DFT results

[LDA] KSbSe2 (P-1, #2): unit cell volume (16 atoms) = 449.4 Å³
[r2SCAN] WAl5 (P6322, #182): unit cell volume (Z = 2) = 181.3 Å³, volume per atom = 15.11 Å³
[MACE-MPA-0 (machine-learned potential)] Ir4Cu (I4/m, #87): unit cell volume = 139.4 Å³, number of formula units Z = 2
[PET-OMAD-S (machine-learned potential)] Hf2MoN3 (P-3m1): unit cell volume = 65.41 Å³, number of atoms in the cell = 6, volume per atom = 10.90 Å³
[PBEsol] Cd3ZnS4 (Cm, #8): unit cell volume (16 atoms) = 373.8 Å³, volume per atom = 23.36 Å³
[PBE] Cu2SnMoS6 (R3, #146): unit cell volume (hexagonal axes, Z = 3) = 589.4 Å³
[revPBE] rock-salt NaF: unit cell volume (8 atoms) = 110.7 Å³
[PET-OMat-S (machine-learned potential)] GdCuGe (P63/mmc, #194): unit cell volume = 118.5 Å³, number of formula units Z = 2